compound; space group; method; result
marcasite-type NiSe2; Pnnm; r2SCAN+rVV10; "conventional cell volume 105.8 Å³; number of formula units Z 2"
Sr2BiTaO6; I4/m; MACE-MPA-0 (machine-learned potential); "conventional cell volume 305.8 Å³; number of formula units Z 2; volume per atom 15.29 Å³"